Calculated properties

Ba<sub>5</sub>Y<sub>8</sub>Ni<sub>4</sub>O<sub>21</sub> (I4/m) / r2SCAN+U / B<sub>0</sub>: 133 GPa
Co3S8 (R-3) / r²SCAN / B<sub>0</sub>: 101 GPa
TbPtSn (P-62m) / r²SCAN / B<sub>0</sub>: 120 GPa
CaLa<sub>2</sub>Co<sub>2</sub> (Cmmm) / r²SCAN / B<sub>0</sub>: 25 GPa
inverse perovskite Ba<sub>3</sub>PbO / r2SCAN+rVV10 / B<sub>0</sub>: 41 GPa
La<sub>3</sub>MgIn<sub>12</sub> (P4/mmm) / r²SCAN / B<sub>0</sub>: 52 GPa
LaCu3 (Pnma) / r²SCAN / B<sub>0</sub>: 86 GPa
SrZn<sub>2</sub>AlGe (Imm2) / r²SCAN / B<sub>0</sub>: 64 GPa
Ag3Co (I4/mmm) / HSE (remark: not the ground state) / B<sub>0</sub>: 94 GPa
Sc<sub>2</sub>ZnGa (P4/mmm) / r²SCAN / B<sub>0</sub>: 84 GPa
Ni<sub>5</sub>Al<sub>7</sub> (Amm2) / MACE-MPA-0 (machine-learned potential) / B<sub>0</sub>: 121 GPa
ScSn<sub>2</sub> (Cmcm) / r²SCAN / B<sub>0</sub>: 69 GPa
Ni<sub>3</sub>TiSe<sub>2</sub>S<sub>2</sub> (Cmm2) / r²SCAN / B<sub>0</sub>: 38 GPa
Hf3Fe2Zn3 (P-62m) / r²SCAN / B<sub>0</sub>: 118 GPa
La<sub>4</sub>IrZn (F-43m) / r²SCAN / B<sub>0</sub>: 50 GPa
BiMg<sub>2</sub>O<sub>2</sub>(PO<sub>4</sub>) (Pnma) / r²SCAN / B<sub>0</sub>: 99 GPa
Ca<sub>2</sub>Rh<sub>5</sub>Ga<sub>4</sub> (Fmmm) / r²SCAN / B<sub>0</sub>: 113 GPa
GdPdZn (P-62m) / r²SCAN / B<sub>0</sub>: 93 GPa
pseudobrookite-type CoTi<sub>2</sub>O<sub>5</sub> / r2SCAN+rVV10 / B<sub>0</sub>: 193 GPa
Cu<sub>13</sub>Co<sub>2</sub> (C2/m) / EAM (force field) / B<sub>0</sub>: 134 GPa
Y<sub>2</sub>PdSi (Amm2) / GGA-PBEsol / B<sub>0</sub>: 88 GPa
Mn<sub>2</sub>Fe<sub>2</sub>BSbAs (P4/m) / r²SCAN / B<sub>0</sub>: 106 GPa
Y<sub>2</sub>CuSn (Amm2) / r²SCAN / B<sub>0</sub>: 70 GPa
ZnMnGe<sub>2</sub>O<sub>6</sub> (C2/c) / r2SCAN+U / B<sub>0</sub>: 83 GPa
Ba<sub>4</sub>SnTe<sub>5</sub> (I4) / r2SCAN+rVV10 / B<sub>0</sub>: 32 GPa
C<sub>14</sub>H<sub>16</sub>N<sub>2</sub> (P2<sub>1</sub>/c) / r2SCAN+rVV10 / B<sub>0</sub>: 13 GPa
CaLaMgTaO<sub>6</sub> (Pc) / r²SCAN / B<sub>0</sub>: 154 GPa
YBi<sub>3</sub>Se<sub>6</sub> (P2<sub>1</sub>/m) / r2SCAN+rVV10 / B<sub>0</sub>: 41 GPa
Mg3Cr2O7 (Cmc21) / r2SCAN+U / B<sub>0</sub>: 188 GPa
C9H7I2Mo (P-1) / r2SCAN+rVV10 / B<sub>0</sub>: 11 GPa
Ac<sub>2</sub>SeTeF<sub>2</sub> (P-3m1) / r²SCAN / B<sub>0</sub>: 73 GPa
Rb4In2S5 (P-1) / r2SCAN+rVV10 / B<sub>0</sub>: 22 GPa